Compound & Symmetry & Case & Functional & Result \\
\hline
CrSr3N3 & P6_3/m & (10-10) surface, top layer Sr, then N and Sr & DFT (r2SCAN) & change in distance of the outermost Sr atoms from the slab midplane on relaxation 0.01 angstrom \\
PtYAs & P6_3/mmc & (0001) surface, top layer half a plane of Y, then As & DFT (r2SCAN) & change in distance of the outermost Y atoms from the slab midplane on relaxation -0.46 angstrom \\
α-TeO2 & - & (001) surface, top layer O, then Te & DFT (r2SCAN) & change in distance of the outermost O atoms from the slab midplane on relaxation -0.98 angstrom \\
VTaB3 & Cmcm & (010) surface, top layer V, then B & DFT (r2SCAN) & change in distance of the outermost V atoms from the slab midplane on relaxation -0.07 angstrom \\
Mg2Sc3 & P4/mmm & (101) surface, top layer ScMg, then ScMg and 2 Sc & DFT (r2SCAN) & change in distance of the outermost Sc atoms from the slab midplane on relaxation -0.24 angstrom; change in distance of the outermost Mg atoms from the slab midplane on relaxation 0.09 angstrom \\
Lu2Sr3O6 & I4/mmm & (101) surface, top layer O, then Lu & DFT (r2SCAN) & change in distance of the outermost O atoms from the slab midplane on relaxation -0.05 angstrom \\
ilmenite-type MnGeO3 & - & (0001) surface, top layer Mn, then 3 O & r²SCAN+U & change in distance of the outermost Mn atoms from the slab midplane on relaxation -0.40 angstrom \\
Y2CoRuO6 & P21/c & (010) surface, ending in 2 O over Y & r²SCAN+U & change in distance of the outermost O atoms from the slab midplane on relaxation -0.21 angstrom \\
Ta2Sr2O7 & Cmcm & (010) surface, top layer Sr, then 2 O & DFT (r2SCAN) & change in distance of the outermost Sr atoms from the slab midplane on relaxation -0.64 angstrom \\
NiCo7 & Fm-3m & (110) surface, top layer half a plane of Co, then Co3Ni & DFT (r2SCAN) & change in distance of the outermost Co atoms from the slab midplane on relaxation -0.18 angstrom \\
Y6In2C & Fm-3m & (110) surface, ending in half a plane of Y over Y2In2C & DFT (r2SCAN) & change in distance of the outermost Y atoms from the slab midplane on relaxation -0.04 angstrom \\
GaIr2LaP & P4/nmm & (100) surface, top layer GaIr2LaP, then GaIr2LaP & DFT (r2SCAN) & change in distance of the outermost La atoms from the slab midplane on relaxation 0.00 angstrom; change in distance of the outermost Ga atoms from the slab midplane on relaxation 0.18 angstrom; change in distance of the outermost P atoms from the slab midplane on relaxation 0.04 angstrom \\
InLa2Si2 & Pbam & (100) surface, top layer half a plane of La, then Si & DFT (r2SCAN) & change in distance of the outermost La atoms from the slab midplane on relaxation -0.16 angstrom \\
IrCuF6 & P-1 & (111) surface, top layer half a plane of F, then 2 F and CuIr & DFT (r2SCAN) & change in distance of the outermost F atoms from the slab midplane on relaxation 0.12 angstrom \\
BaScO3 & Pm-3m & (110) surface, ending in half a plane of O over BaScO & DFT (r2SCAN) & change in distance of the outermost O atoms from the slab midplane on relaxation -0.45 angstrom \\
Ga2Pt4La3 & C2/m & (001) surface, top layer Pt, then Ga & DFT (r2SCAN) & change in distance of the outermost Pt atoms from the slab midplane on relaxation -0.72 angstrom \\
PtPbF6 & R-3m & (10-10) surface, top layer F, then 2 F and PbPt & DFT (r2SCAN) & change in distance of the outermost F atoms from the slab midplane on relaxation -0.04 angstrom \\
PdNbSi & Pnma & (210) surface, top layer Si, then Nb & DFT (r2SCAN) & change in distance of the outermost Si atoms from the slab midplane on relaxation 0.00 angstrom \\
Ag4TeS5 & I4/m & (001) surface, top layer Ag4TeS5, then Ag4TeS5 & DFT (r2SCAN) & change in distance of the outermost Ag atoms from the slab midplane on relaxation -0.15 angstrom; change in distance of the outermost Te atoms from the slab midplane on relaxation 0.28 angstrom \\
orthorhombic Ta2ZnO6 & - & (010) surface, top layer 2 O, then Ta & DFT (r2SCAN) & change in distance of the outermost O atoms from the slab midplane on relaxation 0.08 angstrom \\
In4Te3Se & P2/c & (10-1) surface, top layer In4Te3Se, then In4Te3Se & r²SCAN+rVV10 & change in distance of the outermost Te atoms from the slab midplane on relaxation 0.30 angstrom; change in distance of the outermost Se atoms from the slab midplane on relaxation 0.02 angstrom \\
YAu2GaAl & P4/nmm & (001) surface, ending in half a plane of Au over Ga & DFT (r2SCAN) & change in distance of the outermost Au atoms from the slab midplane on relaxation -0.59 angstrom \\
Ta2La3N6 & I4/mmm & (101) surface, top layer TaN, then N & DFT (r2SCAN) & change in distance of the outermost Ta atoms from the slab midplane on relaxation -0.15 angstrom; change in distance of the outermost N atoms from the slab midplane on relaxation 0.10 angstrom \\
CrB2 & P63/mmc & (10-12) surface, ending in Cr over B & DFT (r2SCAN) & change in distance of the outermost Cr atoms from the slab midplane on relaxation -0.23 angstrom \\
RhAgF6 & P-1 & (10-1) surface, top layer F, then 2 F & DFT (r2SCAN) & change in distance of the outermost F atoms from the slab midplane on relaxation 0.11 angstrom \\
Ti4CN3 & R-3m & (01-18) surface, top layer Ti4CN3, then Ti4CN3 & DFT (r2SCAN) & change in distance of the outermost N atoms from the slab midplane on relaxation 0.03 angstrom; change in distance of the outermost Ti atoms from the slab midplane on relaxation -0.11 angstrom; change in distance of the outermost C atoms from the slab midplane on relaxation 0.07 angstrom \\
Lu2O4 & C2/m & (11-1) surface, top layer O, then O and Lu & DFT (r2SCAN) & change in distance of the outermost O atoms from the slab midplane on relaxation -0.12 angstrom \\
Ga2Hf3Sb & Pbcm & (110) surface, top layer Sb, then Hf & DFT (r2SCAN) & change in distance of the outermost Sb atoms from the slab midplane on relaxation 0.03 angstrom \\
AlAu2Sr & Pnma & (001) surface, top layer Au, then Al & DFT (r2SCAN) & change in distance of the outermost Au atoms from the slab midplane on relaxation -0.10 angstrom \\
AgBSe2 & I-42d & (110) surface, top layer Se, then AgB & DFT (r2SCAN) & change in distance of the outermost Se atoms from the slab midplane on relaxation 0.36 angstrom \\
CaCN2 & Pnma & (010) surface, ending in CaCN2 over CaCN2 & DFT (r2SCAN) & change in distance of the outermost Ca atoms from the slab midplane on relaxation -0.20 angstrom; change in distance of the outermost C atoms from the slab midplane on relaxation -0.06 angstrom; change in distance of the outermost N atoms from the slab midplane on relaxation -0.07 angstrom \\
MoCuF6 & P-1 & (010) surface, top layer F, then F and F & r²SCAN+U & change in distance of the outermost F atoms from the slab midplane on relaxation -0.02 angstrom \\